Within HSE06 + SOC, electrons as charge carriers in OsPS (#14) is found to have a max. power factor/τ (Seebeck magnitude ≥ 100 μV/K, T = 300 K) of 8.5 ×10¹⁰ W/(m K² s). Electrons in Ca3P2 (C2/m) was studied in r2SCAN + SOC, where its maximum PF/τ at 300 K equals 17 ×10¹⁰ W/(m K² s), its maximum PF/τ at 600 K equals 34 ×10¹⁰ W/(m K² s) and its maximum PF/τ at 900 K equals 43 ×10¹⁰ W/(m K² s). Within HSE06 + SOC, positive charge carriers (holes) in AlCuOSe (#129) is found to have a maximum PF/τ at 300 K of 25 ×10¹⁰ W/(m K² s), a maximum PF/τ at 600 K of 61 ×10¹⁰ W/(m K² s) and a maximum PF/τ at 900 K of 81 ×10¹⁰ W/(m K² s). Holes in RhGa3 (P42/mnm) was studied in r2SCAN + SOC (remark: The undoped crystal's own electrons and holes change the coefficient by 10 μV/K or more up to 10²¹ per cm³ at 300 K, up to 10²¹ at 600 K and up to 10²¹ at 900 K, and the second set's often at heavier doping and lower temperature too. Those values, of which some even have their sign reversed, hang on the overlap, and on giving electrons and holes the same relaxation time. HSE06 gives these bands no gap), where its maximum PF/τ at 300 K equals 2.6 ×10¹⁰ W/(m K² s), its maximum PF/τ at 600 K equals 2.3 ×10¹⁰ W/(m K² s) and its maximum PF/τ at 900 K equals 0.33 ×10¹⁰ W/(m K² s). Within r2SCAN + SOC, electrons as charge carriers in WNa6P4 (#186) (remark: The undoped crystal's own electrons and holes change the coefficient by 10 μV/K or more up to 10¹⁸ per cm³ at 900 K, and the second set's often at heavier doping and lower temperature too. Those values hang on the gap, and on giving electrons and holes the same relaxation time. r2SCAN usually makes a gap too narrow. HSE06 gives these bands a gap of 1.80 eV) is found to have a maximum PF/τ at 300 K of 9.9 ×10¹⁰ W/(m K² s), a maximum PF/τ at 600 K of 17 ×10¹⁰ W/(m K² s) and a maximum PF/τ at 900 K of 20 ×10¹⁰ W/(m K² s). Within HSE06 + SOC, positive charge carriers (holes) in orthorhombic Ta2CaO6 (remark: The holes are so heavy that they may hop rather than move in bands, which the calculation assumes) is found to have a maximum PF/τ at 300 K of 9.2 ×10¹⁰ W/(m K² s), a maximum PF/τ at 600 K of 15 ×10¹⁰ W/(m K² s) and a maximum PF/τ at 900 K of 18 ×10¹⁰ W/(m K² s). Within r2SCAN + SOC, holes in BiGeTe3 (C2/m) (remark: The undoped crystal's own electrons and holes change the coefficient by 10 μV/K or more up to 10²⁰ per cm³ at 300 K, up to 10²¹ at 600 K and up to 10²¹ at 900 K, and the second set's often at heavier doping and lower temperature too. Those values, of which some even have their sign reversed, hang on the overlap, and on giving electrons and holes the same relaxation time. r2SCAN can close a real gap. HSE06 gives these bands no gap) is found to have a maximum PF/τ at 300 K of 16 ×10¹⁰ W/(m K² s). Within r2SCAN + SOC, electrons as charge carriers in ordered Ga0.8Al0.2Sb (#160) (remark: The undoped crystal's own electrons and holes change the coefficient by 10 μV/K or more up to 10¹⁸ per cm³ at 900 K, and the second set's often at heavier doping and lower temperature too. Those values hang on the gap, and on giving electrons and holes the same relaxation time. r2SCAN usually makes a gap too narrow. HSE06 gives these bands a gap of 0.76 eV) is found to have a max. power factor/τ (Seebeck magnitude ≥ 100 μV/K, T = 300 K) of 10 ×10¹⁰ W/(m K² s) and a max. power factor/τ (Seebeck magnitude ≥ 100 μV/K, T = 900 K) of 69 ×10¹⁰ W/(m K² s). Within r2SCAN + SOC, positive charge carriers (holes) in SnSb2Te4 (#166) (remark: The undoped crystal's own electrons and holes change the coefficient by 10 μV/K or more up to 10¹⁸ per cm³ at 300 K, up to 10¹⁹ at 600 K and up to 10²⁰ at 900 K, and the second set's often at heavier doping and lower temperature too. Those values hang on the gap, and on giving electrons and holes the same relaxation time. r2SCAN usually makes a gap too narrow. HSE06 gives these bands a gap of 0.12 eV) is found to have a maximum PF/τ at 300 K of 27 ×10¹⁰ W/(m K² s), a maximum PF/τ at 600 K of 55 ×10¹⁰ W/(m K² s) and a maximum PF/τ at 900 K of 78 ×10¹⁰ W/(m K² s). Electrons as charge carriers in HfSrO3 (#127) was studied in HSE06 + SOC, where its max. power factor/τ (Seebeck magnitude ≥ 100 μV/K, T = 300 K) equals 5.0 ×10¹⁰ W/(m K² s). Electrons as charge carriers in SmNa3Br6 (#148) was studied in r2SCAN + SOC (remark: The electrons are so heavy that they may hop rather than move in bands, which the calculation assumes), where its maximum PF/τ at 300 K equals 8.8 ×10¹⁰ W/(m K² s), its maximum PF/τ at 600 K equals 8.0 ×10¹⁰ W/(m K² s) and its maximum PF/τ at 900 K equals 6.9 ×10¹⁰ W/(m K² s). Within HSE06 + SOC, holes in Y4N2Se2S (C2/m) is found to have a maximum PF/τ at 300 K of 7.0 ×10¹⁰ W/(m K² s), a maximum PF/τ at 600 K of 21 ×10¹⁰ W/(m K² s) and a maximum PF/τ at 900 K of 38 ×10¹⁰ W/(m K² s).